First-principles data

r2SCAN gives KPuO<sub>3</sub>Cl (P2<sub>1</sub>/m) an E_above_hull of 10 meV atom⁻¹, a crystal binding energy relative to isolated atoms of 4.85 eV atom⁻¹, a mass density of 5.06 g/cm3 and an E<sub>form</sub> (SOC) of -2.590 eV atom⁻¹.
r²SCAN+U predicts that BaPbNiF<sub>6</sub> (P3) has an E_above_hull of 14 meV atom⁻¹, a mass density of 6.64 g/cm3 and an E<sub>form</sub> (SOC) of -2.984 eV atom⁻¹.
r2SCAN gives RaSrF<sub>4</sub> (I4<sub>1</sub>/amd) an E_above_hull of 28 meV atom⁻¹, a crystal binding energy relative to isolated atoms of 5.26 eV atom⁻¹, a mass density of 5.72 g/cm3 and an E<sub>form</sub> (SOC) of -4.127 eV atom⁻¹.
r²SCAN+rVV10 gives Zr3TeBr7 (P3m1) an E_above_hull of 3 meV atom⁻¹, a crystal binding energy relative to isolated atoms of 4.31 eV atom⁻¹, a mass density of 4.80 g/cm3 and an E<sub>form</sub> (SOC) of -1.502 eV atom⁻¹.
r²SCAN+rVV10 gives KBaNpS<sub>4</sub> (I4mm) an E_above_hull of 112 meV atom⁻¹, a crystal binding energy relative to isolated atoms of 4.69 eV atom⁻¹, a mass density of 4.31 g/cm3 and an E<sub>form</sub> (SOC) of -1.785 eV atom⁻¹.
r2SCAN predicts that KCa3SbO6 (R-3c) has an E_above_hull of 82 meV atom⁻¹, a crystal binding energy relative to isolated atoms of 4.93 eV atom⁻¹, a mass density of 4.15 g/cm3 and an E<sub>form</sub> (SOC) of -2.500 eV atom⁻¹.
r²SCAN+rVV10 predicts that BaAs<sub>2</sub>P (C2/m) has an E_above_hull of 11 meV atom⁻¹, a crystal binding energy relative to isolated atoms of 3.78 eV atom⁻¹ and a mass density of 4.95 g/cm3.
r²SCAN+rVV10 gives NaIBr<sub>4</sub> (C2/c) an E_above_hull of 20 meV atom⁻¹, a crystal binding energy relative to isolated atoms of 2.03 eV atom⁻¹, a mass density of 3.80 g/cm3 and an E<sub>form</sub> (SOC) of -0.607 eV atom⁻¹.
r²SCAN+rVV10 predicts that NaGaTeS (I2<sub>1</sub>2<sub>1</sub>2<sub>1</sub>) has an E_above_hull of 28 meV atom⁻¹, a crystal binding energy relative to isolated atoms of 3.33 eV atom⁻¹, a mass density of 3.93 g/cm3 and an E<sub>form</sub> (SOC) of -0.885 eV atom⁻¹.
r²SCAN+rVV10 predicts that Rb<sub>2</sub>SbBr<sub>5</sub> (I4mm) has an E_above_hull of 27 meV atom⁻¹, a crystal binding energy relative to isolated atoms of 2.83 eV atom⁻¹, a mass density of 3.96 g/cm3 and an E<sub>form</sub> (SOC) of -1.346 eV atom⁻¹.
r²SCAN+rVV10 gives Fr<sub>2</sub>YbBr<sub>4</sub> (I4/mmm) an E_above_hull of 9 meV atom⁻¹, a mass density of 5.40 g/cm3 and an E<sub>form</sub> (SOC) of -2.087 eV atom⁻¹.
r²SCAN+rVV10 predicts that Sr3InN (C2/m) has an E_above_hull of 115 meV atom⁻¹, a crystal binding energy relative to isolated atoms of 3.23 eV atom⁻¹ and a mass density of 3.94 g/cm3.